compound, space group, method, phonon contribution to the Helmholtz free energy (T = 50 K) [meV atom⁻¹], phonon contribution to the Helmholtz free energy (T = 100 K) [meV atom⁻¹], phonon contribution to the Helmholtz free energy (T = 200 K) [meV atom⁻¹], phonon contribution to the Helmholtz free energy (T = 298 K) [meV atom⁻¹], phonon contribution to the Helmholtz free energy (T = 600 K) [meV atom⁻¹], phonon contribution to the Helmholtz free energy (T = 1000 K) [meV atom⁻¹]
Ca2Nb2O7, #12, DFT (r2SCAN), 66, 65, 55, 37, -53, -227